Calculated properties

Task: estimate the r²SCAN+rVV10 result for SbPO2F6 (#2).
Answer: B_0 16 GPa

Q: What does DFT-r2SCAN give for FeRhAl2 (#139)?
A: The B_0 is 170 GPa.

Q: What does DFT-r2SCAN give for ZrFe3Ge2 (#194)?
A: The B_0 is 134 GPa.

Task: estimate the r²SCAN+rVV10 result for Al2Mo3N6 (#193).
Answer: B_0 290 GPa